First-principles data

Mo3Se2Te4 in P-6m2
functional: vdW-DF2
remark: doubtful: it includes the strain energy of another functional's geometry
formation energy: -0.15 eV/atom